Computed values

V3InO9 (space group C2/c, monoclinic) was studied in r2SCAN+U, where its average volume per atom equals 16.7 Å³/atom.
A neutral P-on-Ni antisite in UNi2P2 (space group I4/mmm) (25-atom cell, from the pure elements) was studied in DFT (r2SCAN) (remark: doubtful), where its ΔE_f equals 2.57 eV.
Within DFT (r2SCAN), HgMg2S3 (space group Fdd2, orthorhombic) (at 300 K) is found to have a wavenumber below which vibrational modes carry 50% of the heat current of 26 1/cm and a wavenumber below which vibrational modes carry 90% of the heat current of 150 1/cm.
Within DFT (r2SCAN), ZnZrMg (space group P4mm, tetragonal) is found to have a shortest Mg–Zn distance of 2.80 Å, a shortest Zr–Zn distance of 2.87 Å and a Mg–Mg nearest-neighbor distance of 3.13 Å.
Zr7Zn (space group Fm-3m) was studied in DFT (r2SCAN), where its ħω_p (intraband, unscreened) equals 3.96 eV, its energy of the lowest plasmon mode equals 16.00 eV, its plasmonic quality factor −ε_1/ε_2 at 633 nm equals 0.69, its absorptance averaged over the solar spectrum in the opaque limit equals 34 %, its luminous transmittance of a 10 nm thick film equals 29 % and its interband ε_2 averaged over 800–2500 nm equals 54.
Within DFT (r2SCAN), a carbon–carbon defect pair (C_Si–C_Si) in α-quartz silica (remark: the host may rearrange around C_Si–C_Si(-2); some electrons of C_Si–C_Si(-2) may be the host's own; some electrons of C_Si(-2) may be the host's own; the host may rearrange around C_Si(-2)) is found to have a binding energy of the complex (positive means attraction) for C_Si^-2 + C_Si^0 -> (C_Si–C_Si)^-2 of 1.58 eV.
Sc6BiSe3S2 (space group C2/m, monoclinic) was studied in DFT (r2SCAN), where its calculated E_g^SOC equals 0.00 eV.
Y2ZrCu4Si4 (space group Immm) was studied in DFT (r2SCAN), where its bulk resistivity times mean free path along the axis where the product is largest equals 25.9 ×10⁻¹⁶ Ω m².
Ga6HfSc2 (space group P6/mmm, hexagonal) was studied in DFT (r2SCAN), where its 3d-projected local density of states at the Fermi level per eV per scandium atom equals 0.51, its 5d-projected local density of states at the Fermi level per eV per hafnium atom equals 0.50, its 4s-projected local density of states at the Fermi level per eV per gallium atom equals 0.031 and its 4p-projected local density of states at the Fermi level per eV per gallium atom equals 0.13.
C13H16AgBrN2 (space group P-1, triclinic) was studied in r2SCAN+rVV10, where its Pugh's ratio B/G equals 2.36, its compressional wave velocity equals 2.88 km s⁻¹, its S-wave velocity V_S equals 1.50 km s⁻¹, its v_m equals 1.67 km s⁻¹, its Debye temperature T_D equals 230 K and its minimum lattice thermal conductivity κ_min equals 0.70 W/(m·K).
Within DFT (r2SCAN), PdRh4La6 (space group I-42m, tetragonal) is found to have a bulk resistivity times mean free path along the axis where the product is largest of 29.3 ×10⁻¹⁶ Ω m².
Within HSE06 + spin-orbit coupling, electron transport in orthorhombic-I zirconia is found to have a Seebeck coefficient (1e+18 cm⁻³ doping, 900 K) of -745 uV/K, a Seebeck coefficient (1e+19 cm⁻³ doping, 900 K) of -547 uV/K, a Seebeck coefficient (1e+20 cm⁻³ doping, 900 K) of -350 uV/K and a Seebeck coefficient (1e+21 cm⁻³ doping, 900 K) of -168 uV/K.